Computed values

crystal, space group, functional, remark, result
CdTe (cadmium telluride), P-3m1, rev-vdW-DF2, -, cell volume V 135.0 Å³; number of atoms in the cell 4
HfSi5N8, F-43m, GGA-PBEsol, -, cell volume V 511.0 Å³; number of atoms in the cell 56; volume per atom 9.126 Å³
NbRu, P4/mmm, GGA-PBE, -, cell volume V (2 atoms) 31.83 Å³
Zn2CdHgSe4, I-42m, HSEsol, -, cell volume V 401.8 Å³; number of atoms in the cell 16
Cu3TaS3Te, R3m, rev-vdW-DF2, -, "cell volume V (hexagonal axes, 24 atoms) 527.5 Å³"
AgHf2Ti, P4/mmm, MACE-MPA-0 (machine-learned potential), -, cell volume V (Z = 1) 79.24 Å³
chalcopyrite copper gallium sulfide, -, PET-OMat-S (machine-learned potential), -, cell volume V 305.7 Å³; number of atoms in the cell 16; volume per atom 19.11 Å³
Cs2PdF6, Fm-3m, SCAN+rVV10, -, cell volume V (36 atoms) 692.6 Å³
CaIrCuZn, R3m, r²SCAN, -, cell volume V (hexagonal axes) 234.2 Å³; number of formula units Z 3
Ta2In, I4/mmm, r2SCAN+SOC, -, cell volume V (Z = 2) 114.5 Å³; volume per atom 19.08 Å³
Cu3Al, I4/mmm, LDA, -, cell volume V (8 atoms) 92.35 Å³
Bi2TaPO8, Cm, GGA-PBE, -, cell volume V (24 atoms) 302.4 Å³
GeSi2O6, C2, PET-OMat-S (machine-learned potential), -, cell volume V (Z = 2) 245.6 Å³; volume per atom 13.64 Å³
Bi4Al3GaO12, P-1, SevenNet-0 (machine-learned potential), -, cell volume V 226.8 Å³; number of formula units Z 1
Sr2RhOsO6, I4/m, r²SCAN, -, cell volume V 245.4 Å³; number of formula units Z 2
PbSn3O8, Cmmm, GGA-PBE, -, cell volume V (Z = 2) 314.3 Å³
Hf2BSe, R3m, GGA-PBEsol, -, cell volume V (hexagonal axes) 197.8 Å³; number of atoms in the cell 12
Pd2CuSn, Fmmm, r²SCAN, -, cell volume V 245.3 Å³; number of formula units Z 4
Au2TiF6, P-31m, LDA+U, -, cell volume V (9 atoms) 115.8 Å³; volume per atom 12.86 Å³
VMoCr2C2, Pm, GGA-PBEsol, -, cell volume V (Z = 1) 62.77 Å³
Zn2OS, I-42d, GGA-PBEsol, -, cell volume V 240.8 Å³; number of atoms in the cell 16; volume per atom 15.05 Å³
Mg3GaN, Pm-3m, r2SCAN+rVV10, -, cell volume V 76.83 Å³; number of atoms in the cell 5
La9Ga4, I4/m, r²SCAN, -, cell volume V (26 atoms) 801.5 Å³
NaBrO3 (sodium bromate), P213, vdW-DF3-opt2, -, cell volume V 295.2 Å³; number of formula units Z 4
cuprite cuprous oxide, -, revPBE, -, cell volume V (6 atoms) 81.21 Å³
FeReO5, P4/n, r2SCAN+U+rVV10, -, cell volume V (14 atoms) 175.4 Å³; volume per atom 12.53 Å³
Ta4Si3Ge, C2/m, GGA-PBEsol, -, cell volume V (16 atoms) 252.6 Å³
CuCdGaTe3, Cm, GAM, -, cell volume V (Z = 2) 395.4 Å³
Ca2CuIn, I4/mmm, r²SCAN, -, cell volume V 407.5 Å³; number of atoms in the cell 16
In4AlGaP4Sb2, Cm, GGA-PBEsol, doubtful: it relaxed to a cell whose proportions differ from the given one's by over 8%, cell volume V (24 atoms) 631.4 Å³; volume per atom 26.31 Å³
RuCoNi, P3m1, r²SCAN, -, cell volume V 71.15 Å³; number of atoms in the cell 6
SrAu4In2, I4/mmm, GGA-PBEsol, -, cell volume V (14 atoms) 292.5 Å³